Calculated properties

Crystal & Symmetry & Functional & Unit-cell volume (Z = 1) [Å³] \\
\hline
Ag4 C1 S6 Si1 & No. 6 & GGA-PBEsol & 235.1 \\